Computed values

compound & space group & theory & calculated band gap [eV] \\
\hline
CsCoPuSe3 & Cmcm & hybrid DFT (HSE06) & 0.45 \\